Computed values

With r²SCAN, we obtain for YCBr (C2/m) a difference in %R between polarizations (λ = 633 nm) of 82 points.